r2SCAN+rVV10 gives EuI2 in P21/c (at 300 K) a median mean free path of heat-carrying phonons of 13 nm, a median phonon group velocity (heat-carrying modes) of 1.2 km s⁻¹ and a thermal-conductivity-weighted median phonon lifetime of 9.5 ps.
r2SCAN+U gives CaNi3(P2O7)2 in P21/c (at 600 K) a median mean free path of heat-carrying phonons of 11 nm, a median phonon group velocity (heat-carrying modes) of 3.5 km s⁻¹ and a thermal-conductivity-weighted median phonon lifetime of 2.9 ps.